Computed values

1. Mg$_6$Zn$_2$Se$_5$STe$_2$ (space group Fmm2): DFT (PBEsol) E$_{mix}$ (ref. Mg$_3$ZnSe$_3$Te and Mg$_3$ZnS$_3$Te, both Pmm2) -0.720 meV atom⁻¹